{"formula": "AuCo2Y6", "sg": "#71", "xc": "DFT (r2SCAN)", "electronic density of states N(EF) with SO coupling [per eV per atom]": 0.73}
{"formula": "BiNiZn", "sg": "#11", "xc": "DFT (r2SCAN)", "electronic density of states N(EF) with SO coupling [per eV per atom]": 0.34}
{"formula": "AuFNi", "sg": "#36", "xc": "DFT (r2SCAN)", "electronic density of states N(EF) with SO coupling [per eV per atom]": 0.31}
{"formula": "Nb2SbZr", "sg": "#63", "xc": "DFT (r2SCAN)", "electronic density of states N(EF) with SO coupling [per eV per atom]": 0.60}